1. AuGa₃As₂Se₂ (space group P4̄m2): r2SCAN0 volume of the unit cell (8 atoms) 186.5 Å³, volume per atom 23.31 Å³
2. Na₄LaY₃Te₈ (space group R3̄m): r2SCAN+rVV10 volume of the unit cell (hexagonal axes, 48 atoms) 1532 Å³, volume per atom 31.91 Å³
3. GdC₂ (space group I4/mmm): PET-OMat (a learned potential that was trained on PBE), at its own relaxed structure and not DFT's volume of the unit cell 87.54 Å³, number of atoms in the cell 6
4. NbFeCo2 (space group P4/mmm): PBE volume of the unit cell (4 atoms) 48.88 Å³
5. WC-type ZrS (space group P6̄m2): AM05 volume of the unit cell (Z = 1) 34.60 Å³
6. CaYPd₄In₂ (space group P6̄m2): PBEsol volume of the unit cell (8 atoms) 159.1 Å³
7. RbLiPdF6 (space group P312): HSE06 volume of the unit cell 149.1 Å³, number of formula units Z 1
8. Rb₂BrI (space group P4/mmm): PBE volume of the unit cell (4 atoms) 164.4 Å³, volume per atom 41.10 Å³